Computed values

Au1 Pt1 Sr2 (space group No. 11)
functional: DFT-r2SCAN
absorption cross section per unit volume of a small sphere in water from 400 to 700 nm: 17 μm²/μm³
absorption cross section per unit volume of a small sphere in water from 700 to 1350 nm: 12 μm²/μm³

Ag2 F1 S1 (space group No. 74)
functional: DFT-r2SCAN
absorption cross section per unit volume of a small sphere in water from 400 to 700 nm: 25 μm²/μm³
absorption cross section per unit volume of a small sphere in water from 700 to 1350 nm: 14 μm²/μm³

Cu1 In2 Mg8 (space group No. 71)
functional: DFT-r2SCAN
absorption cross section per unit volume of a small sphere in water from 400 to 700 nm: 7.3 μm²/μm³
absorption cross section per unit volume of a small sphere in water from 700 to 1350 nm: 2.9 μm²/μm³

Br5 Ca1 Pt1 (space group No. 15)
functional: r2SCAN+rVV10
absorption cross section per unit volume of a small sphere in water from 400 to 700 nm: 18 μm²/μm³
absorption cross section per unit volume of a small sphere in water from 700 to 1350 nm: 12 μm²/μm³

filled skutterudite YbCo4P12
functional: DFT-r2SCAN
absorption cross section per unit volume of a small sphere in water from 400 to 700 nm: 4.5 μm²/μm³
absorption cross section per unit volume of a small sphere in water from 700 to 1350 nm: 5.4 μm²/μm³

CaPtInSn (space group Cmc21)
functional: DFT-r2SCAN
absorption cross section per unit volume of a small sphere in water from 400 to 700 nm: 16 μm²/μm³
absorption cross section per unit volume of a small sphere in water from 700 to 1350 nm: 6.8 μm²/μm³

Ag2 Au6 Zn3 (space group No. 12)
functional: DFT-r2SCAN
absorption cross section per unit volume of a small sphere in water from 400 to 700 nm: 26 μm²/μm³
absorption cross section per unit volume of a small sphere in water from 700 to 1350 nm: 1.5 μm²/μm³

Ir5Zn (space group P4/mmm)
functional: DFT-r2SCAN
absorption cross section per unit volume of a small sphere in water from 400 to 700 nm: 9.0 μm²/μm³
absorption cross section per unit volume of a small sphere in water from 700 to 1350 nm: 2.4 μm²/μm³

As1 Te2 Y3 (space group No. 12)
functional: r2SCAN+rVV10
absorption cross section per unit volume of a small sphere in water from 400 to 700 nm: 12 μm²/μm³
absorption cross section per unit volume of a small sphere in water from 700 to 1350 nm: 19 μm²/μm³

As1 La6 P2 Sb3 (space group No. 12)
functional: r2SCAN+rVV10
absorption cross section per unit volume of a small sphere in water from 400 to 700 nm: 11 μm²/μm³
absorption cross section per unit volume of a small sphere in water from 700 to 1350 nm: 5.3 μm²/μm³

Pb2MgReO6 (space group Fm-3m)
functional: DFT-r2SCAN
absorption cross section per unit volume of a small sphere in water from 400 to 700 nm: 1.1 μm²/μm³
absorption cross section per unit volume of a small sphere in water from 700 to 1350 nm: 1.0 μm²/μm³

As1 Ba1 Ir1 (space group No. 198)
functional: r2SCAN+rVV10
absorption cross section per unit volume of a small sphere in water from 400 to 700 nm: 15 μm²/μm³
absorption cross section per unit volume of a small sphere in water from 700 to 1350 nm: 6.6 μm²/μm³

CaAg2Sn (space group Fm-3m)
functional: DFT-r2SCAN
absorption cross section per unit volume of a small sphere in water from 400 to 700 nm: 16 μm²/μm³
absorption cross section per unit volume of a small sphere in water from 700 to 1350 nm: 5.3 μm²/μm³

Ba1 In1 Pd1 (space group No. 57)
functional: DFT-r2SCAN
absorption cross section per unit volume of a small sphere in water from 400 to 700 nm: 24 μm²/μm³
absorption cross section per unit volume of a small sphere in water from 700 to 1350 nm: 4.5 μm²/μm³

Ga6 Mg2 Rh1 (space group No. 164)
functional: DFT-r2SCAN
absorption cross section per unit volume of a small sphere in water from 400 to 700 nm: 11 μm²/μm³
absorption cross section per unit volume of a small sphere in water from 700 to 1350 nm: 3.1 μm²/μm³

TaNb2Ir (space group P42/mmc)
functional: DFT-r2SCAN
absorption cross section per unit volume of a small sphere in water from 400 to 700 nm: 9.3 μm²/μm³
absorption cross section per unit volume of a small sphere in water from 700 to 1350 nm: 3.0 μm²/μm³

In1 Mg1 Zn2 (space group No. 123)
functional: DFT-r2SCAN
absorption cross section per unit volume of a small sphere in water from 400 to 700 nm: 4.7 μm²/μm³
absorption cross section per unit volume of a small sphere in water from 700 to 1350 nm: 1.6 μm²/μm³

Ag2 Si2 Sm1 (space group No. 139)
functional: DFT-r2SCAN
absorption cross section per unit volume of a small sphere in water from 400 to 700 nm: 16 μm²/μm³
absorption cross section per unit volume of a small sphere in water from 700 to 1350 nm: 6.6 μm²/μm³

Cu1 Ge1 Hf1 (space group No. 139)
functional: DFT-r2SCAN
absorption cross section per unit volume of a small sphere in water from 400 to 700 nm: 13 μm²/μm³
absorption cross section per unit volume of a small sphere in water from 700 to 1350 nm: 6.4 μm²/μm³

Heusler Co2TiAl
functional: DFT-r2SCAN
absorption cross section per unit volume of a small sphere in water from 400 to 700 nm: 7.8 μm²/μm³
absorption cross section per unit volume of a small sphere in water from 700 to 1350 nm: 4.9 μm²/μm³

Ag2 Ba1 In1 Pd1 (space group No. 44)
functional: DFT-r2SCAN
absorption cross section per unit volume of a small sphere in water from 400 to 700 nm: 29 μm²/μm³
absorption cross section per unit volume of a small sphere in water from 700 to 1350 nm: 5.3 μm²/μm³

Ni1 Rh1 Sn1 Ti1 (space group No. 216)
functional: DFT-r2SCAN
absorption cross section per unit volume of a small sphere in water from 400 to 700 nm: 9.1 μm²/μm³
absorption cross section per unit volume of a small sphere in water from 700 to 1350 nm: 5.4 μm²/μm³

Ag1 Au2 In1 (space group No. 139)
functional: DFT-r2SCAN
absorption cross section per unit volume of a small sphere in water from 400 to 700 nm: 20 μm²/μm³
absorption cross section per unit volume of a small sphere in water from 700 to 1350 nm: 2.4 μm²/μm³

Cu1 Pt3 Sr4 (space group No. 25)
functional: DFT-r2SCAN
absorption cross section per unit volume of a small sphere in water from 400 to 700 nm: 18 μm²/μm³
absorption cross section per unit volume of a small sphere in water from 700 to 1350 nm: 7.1 μm²/μm³